{"compound": "VRu4Si3", "space_group": "P4/mmm", "method": "r²SCAN", "energy above the hull (EAH) [meV/atom]": 11, "cohesion energy [eV atom⁻¹]": 6.12, "N(EF) [per eV per atom]": 0.17, "bare Sommerfeld coefficient [mJ/(mol K²)]": 3.20, "density [g/cm3]": 8.91}
{"compound": "Tl3Bi3VS8", "space_group": "R-3m", "method": "r2SCAN+rVV10", "energy above the hull (EAH) [meV/atom]": 58, "cohesion energy [eV atom⁻¹]": 3.51, "N(EF) [per eV per atom]": 0.20, "bare Sommerfeld coefficient [mJ/(mol K²)]": 7.0, "density [g/cm3]": 6.46, "formation enthalpy with spin-orbit coupling [eV atom⁻¹]": -0.462}
{"compound": "Nb2Pd8Ga", "space_group": "Immm", "method": "r²SCAN", "energy above the hull (EAH) [meV/atom]": 85, "cohesion energy [eV atom⁻¹]": 4.82, "N(EF) [per eV per atom]": 0.42, "bare Sommerfeld coefficient [mJ/(mol K²)]": 10.9, "density [g/cm3]": 10.7}
{"compound": "Sc5Pd2Pt5", "space_group": "C2/m", "method": "r²SCAN", "energy above the hull (EAH) [meV/atom]": 71, "cohesion energy [eV atom⁻¹]": 5.86, "N(EF) [per eV per atom]": 0.48, "bare Sommerfeld coefficient [mJ/(mol K²)]": 13.7, "density [g/cm3]": 11.28, "formation enthalpy with spin-orbit coupling [eV atom⁻¹]": -1.105}
{"compound": "ScPd15Cu4", "space_group": "P4/mmm", "method": "r²SCAN", "energy above the hull (EAH) [meV/atom]": 18, "cohesion energy [eV atom⁻¹]": 4.28, "N(EF) [per eV per atom]": 0.95, "bare Sommerfeld coefficient [mJ/(mol K²)]": 44.8, "density [g/cm3]": 10.89}
{"compound": "ZrCoAs2", "space_group": "P4/nmm", "method": "r²SCAN", "energy above the hull (EAH) [meV/atom]": 53, "cohesion energy [eV atom⁻¹]": 4.76, "N(EF) [per eV per atom]": 0.30, "bare Sommerfeld coefficient [mJ/(mol K²)]": 2.80, "density [g/cm3]": 7.66}
{"compound": "In5Te", "space_group": "Cmmm", "method": "r²SCAN", "energy above the hull (EAH) [meV/atom]": 135, "cohesion energy [eV atom⁻¹]": 2.40, "N(EF) [per eV per atom]": 0.42, "bare Sommerfeld coefficient [mJ/(mol K²)]": 6.00, "density [g/cm3]": 6.82, "formation enthalpy with spin-orbit coupling [eV atom⁻¹]": -0.022}
{"compound": "CuPt-ordered InGaSb2", "space_group": "R3m", "method": "r2SCAN+rVV10", "energy above the hull (EAH) [meV/atom]": 24, "cohesion energy [eV atom⁻¹]": 3.00, "N(EF) [per eV per atom]": 0.003, "bare Sommerfeld coefficient [mJ/(mol K²)]": 0.028, "density [g/cm3]": 5.63, "formation enthalpy with spin-orbit coupling [eV atom⁻¹]": -0.181}
{"compound": "Sc2RhZn3", "space_group": "R-3m", "method": "r²SCAN", "energy above the hull (EAH) [meV/atom]": 44, "cohesion energy [eV atom⁻¹]": 3.55, "N(EF) [per eV per atom]": 0.70, "bare Sommerfeld coefficient [mJ/(mol K²)]": 9.84, "density [g/cm3]": 6.63}
{"compound": "Nb8Sn2Ge", "space_group": "C2/m", "method": "r²SCAN", "energy above the hull (EAH) [meV/atom]": 112, "cohesion energy [eV atom⁻¹]": 5.81, "N(EF) [per eV per atom]": 0.66, "bare Sommerfeld coefficient [mJ/(mol K²)]": 17.1, "density [g/cm3]": 8.66, "formation enthalpy with spin-orbit coupling [eV atom⁻¹]": -0.193}
{"compound": "CuGaTe2", "space_group": "R3m", "method": "r2SCAN+rVV10", "energy above the hull (EAH) [meV/atom]": 61, "cohesion energy [eV atom⁻¹]": 3.30, "N(EF) [per eV per atom]": 0.14, "bare Sommerfeld coefficient [mJ/(mol K²)]": 1.32, "density [g/cm3]": 5.96, "formation enthalpy with spin-orbit coupling [eV atom⁻¹]": -0.252, "expt.": "CuGaTe2 (I-42d): cohesive energy 3.239 eV per atom (heat of atomization), formation enthalpy -168.2 kJ/mol, or -0.4358 eV/atom; CuGaTe2 (chalcopyrite, I-42d): density 5.99 g/cm³"}
{"compound": "SrMg2Si", "space_group": "P4/nmm", "method": "r²SCAN", "energy above the hull (EAH) [meV/atom]": 72, "cohesion energy [eV atom⁻¹]": 2.76, "N(EF) [per eV per atom]": 0.14, "bare Sommerfeld coefficient [mJ/(mol K²)]": 1.36, "density [g/cm3]": 2.62}